{"formula": "AgCuZnSiTe4", "sg": "I-4", "case": "bands: hse06, direction: fastest, kelvin: 300, field: 20, length: 50", "xc": "ensemble Monte Carlo (on r2SCAN's valleys corrected by HSE06)", "maximum electron drift velocity [10⁷ cm/s]": 0.55, "applied field needed to bring electrons to 90% of their highest drift velocity [kV/cm]": 19, "percentage fall in electron velocity from its maximum on doubling the field [%]": 19}